r²SCAN gives La4CON2 (R-3m, no. 166) a density of 6.66 g/cc, an E_hull (compound itself excluded from the hull) of 98 meV atom⁻¹, a crystal binding energy relative to isolated atoms of 6.03 eV per atom and a density of states at the Fermi energy of 0.22 per eV per atom.